SCAN+rVV10 gives monoclinic SrBaGe<sub>4</sub>P<sub>4</sub> (P2/m) an energy of mixing from SrGe2P2 and BaGe2P2 in the R-3m structure of 2.988 meV/atom.